At the r2SCAN+SOC level, electrons in LiSr2NH2 (space group Pnma) shows a S (600 K, doping 1e+18 cm⁻³) of -732 μV K⁻¹, a S (600 K, doping 1e+19 cm⁻³) of -534 μV K⁻¹, a S (600 K, doping 1e+20 cm⁻³) of -338 μV K⁻¹ and a S (600 K, doping 1e+21 cm⁻³) of -160 μV K⁻¹.

At the r2SCAN+rVV10 level, InP (100) covered by CuAlTe2 (001), coincidence cell 2 shows a shortest cross-interface distance d_min of 2.23 Å.

At the DFT (r2SCAN) level, NaZnHf2F11 (space group C2/m) shows an electron mass 10° off the c-axis of 1.3 m_e, an electron effective mass m_e* along the b direction of 1.6 m_e and an effective electron mass at 10° to the a* axis of 2.0 m_e.

At the DFT (r2SCAN) level, Ga5 P1 Sb4 (space group R3m, no. 160) shows a mass density of 5.314 g/cm^3, an avg. NN distance r_NN of 2.562 Å, a lattice parameter along the a axis of 4.247 Å, a lattice parameter c of 52.00 Å and an average nearest-neighbor distance at the 4-coordinate Ga site of 2.602 Å.

According to DFT (r2SCAN), Sm-type Gd has an unscreened Drude plasma energy of 2.43 eV, a smallest principal Drude plasma energy ħω_p of 1.48 eV, a lowest plasmon frequency of 11.75 eV, a plasmonic quality factor −ε_1/ε_2 at 633 nm of 0.00, a solar absorptance of an opaque sample of 46 % and a luminous transmittance of a 10 nm thick film of 29 %.

According to DFT (r2SCAN), As4 Ni4 Ti2 Zr1 (space group Pm, no. 6) has a plasma energy of 1.19 eV, a Fermi-surface rms average of v_F of 1.99 ×10⁵ m/s, a resistivity–mean free path product (ρλ) of 74.3 ×10⁻¹⁶ Ω m², a min. plasma freq. of 1.04 eV, a maximum plasma frequency of 1.32 eV and a resistivity–mean free path product along the best axis of 62.7 ×10⁻¹⁶ Ω m².

At the DFT (r2SCAN) level, O5 Ti1 U1 (space group C2/c, no. 15) shows an electron effective mass of 11.00 m_e.

According to DFT (r2SCAN), Ca4 In1 Sn2 (space group R-3m, no. 166) has a D(E_F) with spin-orbit interaction of 0.51 per eV per atom.

At the r2SCAN+rVV10 level, Cs2 Pu1 S6 Y2 (space group C2/m, no. 12) shows a K/G of 1.80, a longitudinal speed of sound of 3.89 km/s, a transverse speed of sound of 2.20 km/s, a v_m of 2.44 km/s, a Debye temperature θ_D of 232 K and a minimum lattice contribution to the thermal conductivity of 0.47 W m⁻¹ K⁻¹.

According to DFT (r2SCAN), Ir1 O3 (space group R-3c, no. 167) has an electronic density of states at the Fermi level N(E_F) of 0.44 per eV per atom.

At the r2SCAN+rVV10 level, Ga2AsP (001) [zincblende (100)] covered by CoAsS (010) shows a shortest film–substrate distance of 2.38 Å.

At the revM06 level, Ge1 S6 Ti1 Zr1 (space group P3m1, no. 156) shows a calculated VBM–CBM gap of 2.38 eV.